Simulation summary

Mn3Al4 (I4/mmm) / PBEsol / volume of the unit cell (Z = 2): 174.1 Å³ / volume per atom: 12.44 Å³
O4Y2Zn (I4/mmm) / r²SCAN / volume of the unit cell (Z = 2): 175.8 Å³